1. Zn2ZrGe2 [Cmcm], (001) surface, 5.7 Å film: hybrid DFT (HSE06) electron work function 4.5 eV
2. intermetallic Mg3In2Ga, (010) thin film, about 14 Å thick ({110} on the underlying tetragonal axes), with Ge for the outermost Ga: DFT (PBEsol) (remark: doubtful) electron work function 3.8 eV
3. TaRuSi (tantalum ruthenium silicide) [#62], (0 1 0) face, 5.8 Å film: DFT (r2SCAN) electron work function 4.7 eV
4. Ta2Pd4Au3 [C2/m], (001) surface, 16.3 Å film: MS1 electron work function 4.9 eV
5. (1 1 2) RuThAsO surface [#129]: DFT (r2SCAN) electron work function 3.4 eV
6. YbNi3 [R-3m], (0001) surface, ending in Ni over Yb: DFT (r2SCAN) electron work function 3.5 eV
7. Ti4In, (010) film, about 8 Å thick ({001} on the underlying tetragonal axes): DFT (r2SCAN) (remark: doubtful: the cells may be in different spin or electronic states, so their differences needn't come from the stated change) electron work function 3.8 eV
8. intermetallic Sc3Pt2, (10-10) thin film, about 12 Å thick: DFT-LDA electron work function 4.0 eV
9. (1 1 1) intermetallic Mn2Pd3 surface [#65]: DFT (r2SCAN) electron work function 4.3 eV
10. (1 1 1) intermetallic Sc2Os surface [#227]: DFT (r2SCAN) electron work function 2.8 eV
11. (0 0 1) intermetallic MnPd10 surface [#12], 5.9 Å film: GAM (remark: doubtful) electron work function 4.7 eV
12. (1 1 0) PtSbSe surface [#31], 9.6 Å film: optB88-vdW electron work function 4.8 eV
13. Sc3Fe7B2 (scandium iron boride) [#166], (01-15) face: DFT (r2SCAN) electron work function 3.7 eV
14. (0 0 1) intermetallic SrAu2Al2 surface [#129], outermost layer Sr, subsurface Au: DFT (r2SCAN) electron work function 2.1 eV
15. Lu2Ni3B6 (lutetium nickel boride) [#65], (1 1 0) face, outermost layer 2 B, subsurface Lu: DFT (r2SCAN) electron work function 4.6 eV
16. (1 0 1) intermetallic SrHg2 surface [#74], outermost layer 2 Hg, subsurface Sr: DFT (r2SCAN) electron work function 3.8 eV
17. palladium monohydride (PdH) [#225], (1 1 0) face, outermost layer PdH, subsurface PdH: DFT (r2SCAN) electron work function 4.5 eV
18. MgBeSi (magnesium beryllium silicide) [#216], (1 0 0) face: DFT (r2SCAN) electron work function 3.8 eV
19. Hf2Te3 (hafnium telluride) [#148], (11-20) face: DFT (r2SCAN) electron work function 4.5 eV
20. Ba2Sr4Bi3O2 (barium strontium bismuth oxide) [#139], (1 0 0) face, 7.6 Å film: HSEsol electron work function 3.0 eV
21. Ti4VGe3 (titanium vanadium germanide) [#162], (10-10) face: DFT (r2SCAN) electron work function 4.8 eV
22. Hf2Zr2N3 [C2/m], (110) surface, 9.2 Å film: r²SCAN+D3(BJ)-ATM electron work function 3.4 eV
23. (1 0 0) A15 GaMo3 surface, outermost layer Mo, subsurface Mo2Ga: DFT (r2SCAN) electron work function 4.1 eV
24. (1 1 0) intermetallic Y5RuCu4 surface [#123], 9.6 Å film: hybrid DFT (HSE06) electron work function 3.3 eV